First-principles data

Formula  Space group  Method  Result
B₂SbAs  P-4m2  r²SCAN  unit cell volume (Z = 3) 190.6 Å³
PtCuLa₄Ba₂O₁₀  Cmmm  r²SCAN+U+rVV10  unit-cell volume 551.9 Å³; number of atoms in the cell 36
Ti₂LiN₃  C2/m  HSE06  unit cell volume (Z = 4) 221.0 Å³
AlAg  Cmmm  CHGNet 0.3.0 (machine-learned potential)  unit cell volume 68.51 Å³; number of atoms in the cell 4
AlN  P42/mnm  PBEsol  unit cell volume 87.14 Å³; number of formula units Z 4
CuCo₄Y  P-6m2  r²SCAN  unit cell volume 82.56 Å³; number of formula units Z 1
Cd₇SSe₆  Imm2  PBEsol  unit cell volume (28 atoms) 776.3 Å³; volume per atom 27.72 Å³
Zr₃Si₅C₈  P3m1  PBEsol  conventional cell volume 198.6 Å³; number of atoms in the cell 16